Compound, Symmetry, Functional, Result
Mo11Nb4B20, "Immm, no. 71", DFT-r2SCAN, energy above hull 22 meV/atom; cohesive energy 6.62 eV/atom; states at Fermi level 0.37 per eV per atom; unenhanced Sommerfeld coefficient 30.1 mJ/(mol K²); density 7.97 g/cm³
BiFeY4, "C2/c, no. 15", DFT-r2SCAN, energy above hull 91 meV/atom; cohesive energy 4.21 eV/atom; states at Fermi level 0.48 per eV per atom; unenhanced Sommerfeld coefficient 6.78 mJ/(mol K²); density 6.07 g/cm³; formation energy with spin-orbit coupling -0.291 eV/atom